r2SCAN predicts that Hf8GeSi7 (space group P-1) has a volume of the conventional unit cell of 546.2 Å³, a number of formula units Z of 2 and a volume per atom of 17.07 Å³.
rVV10 gives Pt4Se3S5 (space group P3m1) a volume of the conventional unit cell of 241.1 Å³, a number of formula units Z of 1 and a volume per atom of 20.09 Å³.
r2SCAN gives Y3LuO8 (space group Cm) a volume of the conventional unit cell of 304.6 Å³ and a number of atoms in the cell of 24.
PBE+D3(BJ) gives Sb2STe2 (space group C2/m) a volume of the conventional unit cell (20 atoms) of 565.8 Å³.
PBE+D3 gives Sn6C5Ge (space group P3m1) a volume of the conventional unit cell (Z = 1) of 219.7 Å³.
r2SCAN predicts that Cs2PdBiP (space group Ama2) has a volume of the conventional unit cell (20 atoms) of 745.8 Å³.
SevenNet-l3i5 (machine-learned potential) gives In2GaAl3Sb3As3 (space group Cm) a volume of the conventional unit cell of 683.5 Å³ and a number of atoms in the cell of 24.
PET-OMAD-S (machine-learned potential) gives ordered Cs1.5Rb0.5PdC2 (space group Cm) a volume of the conventional unit cell of 552.5 Å³, a number of atoms in the cell of 20 and a volume per atom of 27.62 Å³.